With the study of adsorption in HSE06+D4 (starting from r²SCAN's structures), we obtain for a (11$\bar{2}$0) slab of intermetallic PtAg$_6$ (#166) a ΔE$_{ads}$ of H (HSE06-D4) of -0.53 eV, a ΔE$_{ads}$(CO) at the HSE06-D4 level of -1.81 eV and an E$_{ads}$(H) − E$_{ads}$(CO) (HSE06+D4) of 1.28 eV.
With the study of adsorption in HSE06+D4 (starting from r²SCAN's structures), we obtain for a (130) slab of zirconium indium nitride (Zr$_4$InN$_2$) (#63) a ΔE$_{ads}$ of H (HSE06-D4) of -1.50 eV, a ΔE$_{ads}$ of N (HSE06-D4) of -2.62 eV and an E$_{ads}$(H) − E$_{ads}$(N) (HSE06+D4) of 1.12 eV.